Crystal	Space group	Functional	Remark	Highest phonon frequency [cm-1]
monoclinic AgWO4	P2/c, no. 13	r2SCAN	has imaginary modes; may be too low, without LO-TO splitting	860